According to mTASK, the (10-10) face of Nb2PdAl3 in P63/mmc, no. 194 (4.5 Å film) has a density of electronic states g(E) within roughly 0.2 eV on either side of the Fermi level of 0.695 states/eV per atom.
According to LDA, Nb4InAlC2 in P-6m2 has a density of electronic states g(E) within roughly 0.2 eV on either side of the Fermi level of 0.425 states/eV per atom.
According to vdW-DF-C09, InAlPSb in R3m has a density of electronic states g(E) within roughly 0.2 eV on either side of the Fermi level of 0.051 states/eV per atom.
According to r2SCAN, VTa2 in P-3m1, no. 164 (on the lattice of VMo2) has a density of electronic states g(E) within roughly 0.2 eV on either side of the Fermi level of 1.271 states/eV per atom, a ⟨vF⟩ of 3.651 10⁵ m/s, an orientationally averaged unscreened plasma frequency of 7.252 eV, a ħω_p,ab of 6.985 eV, a ħω_p,c of 7.759 eV and a directionally averaged resistivity–mean free path product of 4.853 10⁻¹⁶ Ω m².
At the PBEsol level, Pt2Zn2Ga in P-3m1 shows a density of electronic states g(E) within roughly 0.2 eV on either side of the Fermi level of 0.413 states/eV per atom, a VRH shear modulus G of 37.51 GPa, a Young's modulus E in the Hill approximation of 104.0 GPa, a C11 of 210.2 GPa, a C12 of 125.2 GPa and a C13 of 113.7 GPa.
At the PBEsol level, NbAu4 in I4/m, no. 87 (-0.8% uniaxial strain along [001]) shows a density of electronic states g(E) within roughly 0.2 eV on either side of the Fermi level of 0.949 states/eV per atom, a strain-induced change in total energy of 0.240 meV/atom and a uniaxial normal stress (compression negative) of -0.476 GPa.
In the lab, unstrained Fe3Al (Fm-3m) shows an ordered moment of 2.14 μB (for Fe, Fe I site). According to PBEsol+SOC, D03-ordered Fe3Al (-2.4% uniaxial strain along [111]) has a density of electronic states g(E) within roughly 0.2 eV on either side of the Fermi level of 0.914 states/eV per atom, a maximum local spin moment of 2.270 Bohr magnetons and a maximum on-site orbital magnetic moment (absolute value) of 0.055 Bohr magnetons.
According to rSCAN, CoPtNiAl3 in P4mm, no. 99 has a density of electronic states g(E) within roughly 0.2 eV on either side of the Fermi level of 0.445 states/eV per atom.
At the SOGGA11 level, Zr3CN2 in Cm, no. 8 shows a density of electronic states g(E) within roughly 0.2 eV on either side of the Fermi level of 0.465 states/eV per atom.
According to r2SCAN, the (11-20) face of CuInSn in R-3m, no. 166 (4.5 Å film) (remark: doubtful) has a density of electronic states g(E) within roughly 0.2 eV on either side of the Fermi level of 0.404 states/eV per atom.
At the PBEsol level, ordered In0.5Ga0.5Bi in P3m1, no. 156 shows a density of electronic states g(E) within roughly 0.2 eV on either side of the Fermi level of 0.100 states/eV per atom, a VRH shear modulus G of 16.66 GPa, a Young's modulus E in the Hill approximation of 43.65 GPa, a C11 of 60.70 GPa, a C12 of 29.37 GPa and a C13 of 22.41 GPa.
At the mBEEF level, La2Ge2Se in R-3m, no. 166 (at 2 GPa) shows a density of electronic states g(E) within roughly 0.2 eV on either side of the Fermi level of 0.350 states/eV per atom.